First-principles data

compound; space group; functional; remark; result
VAu4; I4/mmm, no. 139; r2SCAN meta-GGA; -; "volume of the conventional unit cell 166.4 Å³; number of formula units Z 2; volume per atom 16.64 Å³"
Nb2Co3Ga; P6_3/mmc, no. 194; r2SCAN meta-GGA; -; "unit cell volume 164.6 Å³; number of formula units Z 2; volume per atom 13.72 Å³"
TaVRe2; P2/m; PET-MAD-S 1.6 (machine-learned potential); -; unit cell volume (Z = 1) 60.26 Å³
In7Ge2P7; R3m, no. 160; r²SCAN+rVV10; -; volume of the conventional unit cell (hexagonal axes, 48 atoms) 1210 Å³
Cs2NaSbCl6 double perovskite; Fm-3m; PET-OMat-S (machine-learned potential); -; unit-cell volume (40 atoms) 1315 Å³
ScAu4Si2; Cmmm, no. 65; r2SCAN meta-GGA; -; unit cell volume (Z = 2) 246.7 Å³
K3Lu5O9; P-31m; HSE06 hybrid DFT; -; "volume of the conventional unit cell 521.2 Å³; number of atoms in the cell 34"
In2Cu; Fm-3m, no. 225; GGA-PBE; -; "unit cell volume (12 atoms) 260.3 Å³; volume per atom 21.69 Å³"
Ca3YRh8; R3m; r2SCAN meta-GGA; -; "volume of the unit cell (hexagonal axes) 632.5 Å³; number of formula units Z 3"
KCr2F6; P2_12_12_1, no. 19; r²SCAN+U; -; "unit cell volume 589.3 Å³; number of atoms in the cell 36"
La2NiZn10; I4/mmm, no. 139; GGA-PBE; -; "unit cell volume 488.8 Å³; number of formula units Z 2; volume per atom 18.80 Å³"
VPd2Cu; P4/mmm, no. 123; PET-OMAD-S (machine-learned potential); -; "unit cell volume 53.26 Å³; number of atoms in the cell 4"
NiCoSi2; P4/mmm, no. 123; GGA-PBE; -; "unit cell volume (Z = 1) 44.05 Å³; volume per atom 11.01 Å³"
CrPt2Cu; P4/mmm, no. 123; HSE06 hybrid DFT; -; unit cell volume (Z = 1) 56.01 Å³
Ru2FeSn; Fm-3m; r2SCAN meta-GGA; -; unit cell volume (16 atoms) 236.6 Å³
Sc3CuSiSe7; P63; GGA-PBEsol; -; cell volume V (Z = 2) 487.6 Å³
NbSi3C2Ge2; Amm2, no. 38; GGA-PBEsol; -; "unit cell volume 250.6 Å³; number of atoms in the cell 16; volume per atom 15.66 Å³"
Ni2FeTaO6; R3, no. 146; GGA-PBEsol; -; unit cell volume (hexagonal axes, 30 atoms) 303.5 Å³
ordered ZrSb0.25As0.5P0.25; P-6m2, no. 187; r2SCAN meta-GGA; -; unit-cell volume (8 atoms) 168.2 Å³
SnSi3C2Ge2; P3m1; GGA-PBE; -; "unit cell volume (8 atoms) 129.1 Å³; volume per atom 16.14 Å³"
InAl2Sb2As; P3m1, no. 156; PET-OMat-S (machine-learned potential); -; "unit cell volume (6 atoms) 179.8 Å³; volume per atom 29.96 Å³"
Sc13Zr2N16; I4/mmm, no. 139; r2SCAN meta-GGA; -; "cell volume 733.5 Å³; number of formula units Z 2"
WAl; P4/mmm; SCAN; -; conventional cell volume (Z = 1) 30.06 Å³
In2PAs; R-3m; GFN1-xTB (tight binding); -; "volume of the conventional unit cell (hexagonal axes, 24 atoms) 673.3 Å³; volume per atom 28.05 Å³"
LiZrPtGa; F-43m, no. 216; PET-OMAD-S+D3(BJ) (machine-learned potential); -; "cell volume 238.0 Å³; number of formula units Z 4"
TaMo4; I4/m; DFT-LDA; -; cell volume (10 atoms) 155.1 Å³
Li3Al2H8(BH4); P21/c; r2SCAN meta-GGA; -; cell volume (72 atoms) 719.3 Å³
SrB5O7F3; Cmc2_1, no. 36; r2SCAN meta-GGA; -; "conventional cell volume 702.7 Å³; number of formula units Z 4"
ordered In0.5Al0.5P0.5As0.5; P3m1, no. 156; r²SCAN+D3(BJ); -; "volume of the unit cell 95.60 Å³; number of atoms in the cell 4"
CaCoAuGe2; F222, no. 22; HSE06 hybrid DFT; doubtful; unit-cell volume (Z = 4) 381.2 Å³
CaHfO2F2; R3m, no. 160; GGA-PBE; -; unit cell volume (hexagonal axes, Z = 3) 224.9 Å³
WMn2In; P4/mmm; DFT-LDA; -; "cell volume 54.51 Å³; number of atoms in the cell 4"